DFT results

* spinel zinc thioaluminate: r²SCAN total spin moment 0.00 μB per formula unit
* calcium carbonate (P41): r²SCAN net moment 0.00 μB per formula unit
* Heusler Co2FeGe (Fm-3m): r2SCAN+D3 total magnetic moment 6.0 μB/formula unit
* Al2GeO5 (I41/amd): r²SCAN net magnetic moment per formula unit 0.00 μB
* thallium bismuth selenide (Amm2): GGA-PBE total magnetic moment per formula unit 0.00 μB
* Cd3O(OH)4 (P-3m1): r2SCAN+D3 total magnetic moment 0.00 μB per formula unit
* Hf2CoNi3Si4 (C222): GGA-PBEsol (remark: another spin order may be lower) total spin moment 0.80 μB per formula unit
* Co2PtCu (Pmmm): HSE (remark: another spin order may be lower) net moment per formula unit 4.41 μB
* ZrCrN2 (P-6m2): GGA-PBE (remark: another spin order may be lower) total spin moment 1.77 μB per formula unit
* Sc2BiSb (P4/mmm): r²SCAN total spin moment 0.00 μB per formula unit
* NiHf(BO3)2 (R-3): GGA-PBE total spin moment 0.00 μB/formula unit
* CdI2-type titanium dichloride: PBE0 (remark: in its own antiferromagnetic order) total spin moment 0.00 μB per formula unit